Within DFT (r2SCAN), Be4Al5Mo3O16 (Pm) is found to have a crystal density of 4.64 g/cc, a ΔE vs. competing phases of 83 meV/atom and a cohesive energy (E$_{coh}$) of 6.18 eV atom⁻¹.

Cr4SiB4 (Immm) was studied in DFT-PBE, where its crystal density equals 5.94 g/cc, its ΔE vs. competing phases equals 24 meV/atom, its cohesive energy (E$_{coh}$) equals 5.58 eV atom⁻¹ and its electronic density of states at the Fermi level N(E$_{F}$) equals 0.46 per eV per atom.

CdSnSeCl$_{2}$ (Cmcm, No. 63) was studied in r2SCAN+rVV10, where its crystal density equals 4.90 g/cc, its ΔE vs. competing phases equals 16 meV/atom and its cohesive energy (E$_{coh}$) equals 3.06 eV atom⁻¹.

Within DFT (r2SCAN), ZnAl (R-3m) is found to have a crystal density of 5.03 g/cc, a ΔE vs. competing phases of 22 meV/atom, a cohesive energy (E$_{coh}$) of 2.51 eV atom⁻¹ and an electronic density of states at the Fermi level N(E$_{F}$) of 0.28 per eV per atom.

ThIr (Pnma) was studied in DFT-PBE, where its crystal density equals 14.87 g/cc, its ΔE vs. competing phases equals 23 meV/atom, its cohesive energy (E$_{coh}$) equals 7.79 eV atom⁻¹ and its electronic density of states at the Fermi level N(E$_{F}$) equals 0.65 per eV per atom.

Ca$_{4}$BeSi$_{2}$N$_{6}$ (Fddd, No. 70) was studied in DFT (r2SCAN), where its crystal density equals 3.06 g/cc and its cohesive energy (E$_{coh}$) equals 5.10 eV atom⁻¹.

Within DFT-PBEsol, LiZr$_{2}$RhIn$_{2}$ (P4/mmm, No. 123) is found to have a crystal density of 7.74 g/cc and an electronic density of states at the Fermi level N(E$_{F}$) of 1.05 per eV per atom.

Within DFT-PBE, Ti2VRh3As3 (I-4m2) is found to have a crystal density of 7.44 g/cc, a ΔE vs. competing phases of 41 meV/atom, a cohesive energy (E$_{coh}$) of 5.38 eV atom⁻¹ and an electronic density of states at the Fermi level N(E$_{F}$) of 0.24 per eV per atom.